Calculated properties

* Ir2HfAl (I4/mmm, tetragonal): PBEsol + SOC (1/ρ)(dρ/dT) at 300 K 0.35 % per K, volume resistivity at 77 K 2.4 μΩ·cm, resistivity of a 8 nm nanowire along the most favorable of the three axes at 300 K 7.0 μΩ·cm, current-weighted electron mean free path at 300 K 15 nm, transport relaxation time τtr (Drude model, 300 K) 15 fs, electronic thermal conductivity from the Wiedemann–Franz law at 300 K 60 W/(m K)
* NiAs-type platinum monobismuthide: PBEsol + SOC (1/ρ)(dρ/dT) at 300 K 0.34 % per K, volume resistivity at 77 K 3.4 μΩ·cm, resistivity of a 8 nm nanowire along the most favorable of the three axes at 300 K 25 μΩ·cm, current-weighted electron mean free path at 300 K 7.4 nm, transport relaxation time τtr (Drude model, 300 K) 8.0 fs, electronic thermal conductivity from the Wiedemann–Franz law at 300 K 48 W/(m K)
* La2Ni3Si2 (P21/c): GGA-PBEsol (1/ρ)(dρ/dT) at 300 K 0.36 % per K, volume resistivity at 77 K 30 μΩ·cm, resistivity of a 8 nm nanowire along the most favorable of the three axes at 300 K 160 μΩ·cm, current-weighted electron mean free path at 300 K 2.1 nm, transport relaxation time τtr (Drude model, 300 K) 8.9 fs, electronic thermal conductivity from the Wiedemann–Franz law at 300 K 4.4 W/(m K)
* BaPtGe (P213, cubic): r²SCAN (1/ρ)(dρ/dT) at 300 K 0.35 % per K, volume resistivity at 77 K 6.8 μΩ·cm, resistivity of a 8 nm nanowire along the most favorable of the three axes at 300 K 81 μΩ·cm, current-weighted electron mean free path at 300 K 13 nm, transport relaxation time τtr (Drude model, 300 K) 23 fs, electronic thermal conductivity from the Wiedemann–Franz law at 300 K 20 W/(m K)
* PtSnSi (R-3m, rhombohedral): r²SCAN (1/ρ)(dρ/dT) at 300 K 0.35 % per K, volume resistivity at 77 K 3.4 μΩ·cm, resistivity of a 8 nm nanowire along the most favorable of the three axes at 300 K 23 μΩ·cm, current-weighted electron mean free path at 300 K 6.7 nm, transport relaxation time τtr (Drude model, 300 K) 5.8 fs, electronic thermal conductivity from the Wiedemann–Franz law at 300 K 45 W/(m K)
* MoNiP2 (P63/mmc): r²SCAN (1/ρ)(dρ/dT) at 300 K 0.39 % per K, volume resistivity at 77 K 2.5 μΩ·cm, resistivity of a 8 nm nanowire along the most favorable of the three axes at 300 K 40 μΩ·cm, current-weighted electron mean free path at 300 K 11 nm, transport relaxation time τtr (Drude model, 300 K) 19 fs, electronic thermal conductivity from the Wiedemann–Franz law at 300 K 34 W/(m K)
* IrO2 (P42/mnm): r²SCAN (1/ρ)(dρ/dT) at 300 K 0.57 % per K, volume resistivity at 77 K 0.49 μΩ·cm, resistivity of a 8 nm nanowire along the most favorable of the three axes at 300 K 20 μΩ·cm, current-weighted electron mean free path at 300 K 15 nm, transport relaxation time τtr (Drude model, 300 K) 37 fs, electronic thermal conductivity from the Wiedemann–Franz law at 300 K 85 W/(m K)
* MAX-phase Ti2GaN: r²SCAN (1/ρ)(dρ/dT) at 300 K 0.42 % per K, volume resistivity at 77 K 2.1 μΩ·cm, resistivity of a 8 nm nanowire along the most favorable of the three axes at 300 K 34 μΩ·cm, current-weighted electron mean free path at 300 K 7.7 nm, transport relaxation time τtr (Drude model, 300 K) 16 fs, electronic thermal conductivity from the Wiedemann–Franz law at 300 K 33 W/(m K)
* SrIr2In2 (I4/mmm): PBEsol + SOC (1/ρ)(dρ/dT) at 300 K 0.34 % per K, volume resistivity at 77 K 4.9 μΩ·cm, resistivity of a 8 nm nanowire along the most favorable of the three axes at 300 K 34 μΩ·cm, current-weighted electron mean free path at 300 K 8.5 nm, transport relaxation time τtr (Drude model, 300 K) 14 fs, electronic thermal conductivity from the Wiedemann–Franz law at 300 K 32 W/(m K)
* La3NiPt2In3 (P-62m, hexagonal): r²SCAN (1/ρ)(dρ/dT) at 300 K 0.34 % per K, volume resistivity at 77 K 16 μΩ·cm, resistivity of a 8 nm nanowire along the most favorable of the three axes at 300 K 59 μΩ·cm, current-weighted electron mean free path at 300 K 2.9 nm, transport relaxation time τtr (Drude model, 300 K) 5.8 fs, electronic thermal conductivity from the Wiedemann–Franz law at 300 K 9.4 W/(m K)